Calculated properties

We ran PBEsol on Ag₂ZrCl₆ in P3̄1m, trigonal and found that its calculated band gap is 2.10 eV.

We ran HSE06 on ZrGeO₃ in R3̄, rhombohedral and found that its calculated band gap is 3.09 eV.